r2SCAN+rVV10 with HSE06 band edges predicts that Cd on Mg's site in MgCdTe2 (P3m1) (in the growth that favours it most) has a formation energy at the VBM for charge state 0 of 0.01 eV.

PET-OMAD-S (machine-learned potential) gives Ti2AgPdGa2 (P-6m2, no. 187) a formation energy of -0.45 eV per atom.

HSEsol gives NaLiMg3Zn3Be4Sc2Se14 (Pm) a formation energy of -1.23 eV per atom.

r2SCAN+U shifted to the HSE06 gap gives Ba5Fe3W2O15 (C2/m) a long-wavelength index of refraction of 2.30, an ε_∞ of 5.29, a n(589 nm) of 2.38, a static electronic birefringence of 0.073, a 589 nm birefringence of 0.028 and a threshold energy for direct absorption of 1 per micrometer of 1.32 eV.

r2SCAN+U+rVV10 gives RbMoCl6 (C2/c, no. 15) a total magnetic moment per atom of 0.12 Bohr magnetons per atom.

r2SCAN gives BiRuTe (P21/c) a C44 of 65.8 GPa, a C55 of 59.2 GPa, a C66 of 81.5 GPa, a C15 of 8.5 GPa, a C25 of -14.9 GPa and a C35 of -14.6 GPa.

r2SCAN gives Sc4Mn4PbSi3 (I4mm, no. 107) (antiferromagnetic order between adjacent (110) planes) a total magnetic moment per atom of 0.00 Bohr magnetons per atom.

a dielectric-dependent hybrid with spin–orbit coupling predicts that the interface of KTaxNb1−xO3 (x = 0.25) with LaGaxSc1−xO3 (x = 0.25) grown on LaGa0.25Sc0.75O3(001) (remark: this method failed a lab check: barrier for electrons) has a ΔE_c (second layer relative to the first layer) of 3.235 eV.

HSE06 predicts that a substitutional Zr impurity at the Al site complexed with a substitutional C impurity at the Al site in alpha-aluminum oxide (remark: C_Al–Zr_Al(0) has rearranged away from the named sites) has a binding energy E_b (isolated defects minus complex) for (C(Al)-Zr(Al))⁰ formed from C(Al)⁻¹ + Zr(Al)⁺¹ of 2.03 eV.

HSE06 predicts that triiron boride (I-42m, no. 121) has a density of states N(E) averaged over approximately E_F ± 0.4 eV of 0.315 states/eV per atom, a spin polarization around the Fermi energy of -32.00 % and a largest atomic spin magnetic moment of 2.877 Bohr magnetons.

r2SCAN shifted to the HSE06 gap predicts that CaRuVO6 (P-31c, no. 163) has a calculated absorption edge offset above E_g of 0.07 eV, a threshold energy for direct absorption of 10 per micrometer of 2.68 eV, a direct contribution to the absorption coefficient at 589 nm of 0.00 per μm and an ideal solar cell efficiency η (thickness L = 0.5 μm, direct absorption) of 12.3 %.

r2SCAN predicts that Ca2Ni7ZnAs3 (I-4m2, no. 119) has a cell volume per atom of 14.8 Å3/atom.

r2SCAN+U gives MgIn6WO12 (P-1, no. 2) a C44 of 67.6 GPa, a C55 of 68.5 GPa, a C66 of 69.5 GPa, a C14 of -8.9 GPa, a C15 of -3.6 GPa and a C16 of -27.7 GPa.

r2SCAN predicts that La6Ir3O (Cmc21, no. 36) has a shear modulus of 13.5 GPa, a Young's modulus (Y) of 37.9 GPa, a ν of 0.40, a crystallographic density D_x of 8.37 g/cm³, a bulk modulus of 63.6 GPa and a universal elastic anisotropy (A_U) of 5.0.

rVV10 gives PtBr3I (C2/m) (remark: doubtful: the gap is so narrow that the bands may be inverted) a m_h* (harmonic average over directions) of 0.756 mₑ.

r2SCAN+rVV10 with HSE06 band edges predicts that a substitutional O impurity at the Sb site in ordered Ga0.5Al0.5Sb (I-42d, no. 122) (at the chemical potential limit most favorable to the defect) (remark: further charges may be stable) has a defect formation energy E^f for a mid-gap Fermi level of 3.08 eV.